{"compound": "AgCuZnGeTe4", "space_group": "I-4", "system": "+2% biaxial strain in the (001) plane, other dimensions held", "method": "DFT (r2SCAN)", "mean NN distance [Å]": 2.640, "shortest Cu–X distance (X in the first shell) [Å]": 2.587, "maximum first-shell Cu–neighbour separation r_max [Å]": 2.587}
{"compound": "Ba2Au", "space_group": "P-3m1", "method": "r2SCAN+rVV10", "N(EF) including spin-orbit coupling [per eV per atom]": 0.87}
{"compound": "Li8TaO6", "space_group": "P-1", "method": "DFT (r2SCAN)", "electron mass 2° off the a-axis [m0]": 2.3, "electron effective mass along a direction 14° from the reciprocal axis c* [m0]": 16, "electron effective mass m* along a direction tilted 3° from the reciprocal axis b* [m0]": 26}
{"compound": "Cs2PbBrCl3", "space_group": "I4mm", "method": "r2SCAN+rVV10", "theoretical min. direct gap [eV]": 2.86, "theoretical fundamental gap including spin–orbit effects [eV]": 1.96}
{"compound": "RuRhAlSi(110)", "space_group": "F-43m", "system": "4.2 Å film", "method": "r2SCAN+D3(BJ)", "surface energy per unit area [J m⁻²]": 2.36}
{"compound": "Y2WN4", "space_group": "Pnma", "method": "a learned potential, Reuss's bound at 300 K, on a structure that the potential relaxed and DFT didn't", "Reuss-averaged bulk modulus BR at 300 K (ML potential) [GPa]": 130.4}
{"compound": "CaTi4N6", "space_group": "Cmcm", "method": "hybrid DFT (HSE06)", "heat of formation [eV/atom]": -1.55}
{"compound": "Cs2PbCl2At2", "space_group": "I4/mmm", "system": "at 1.5 GPa", "method": "hybrid DFT (HSE06)", "lowest zone-centre optic mode frequency (negative when imaginary) [cm-1]": 20.64}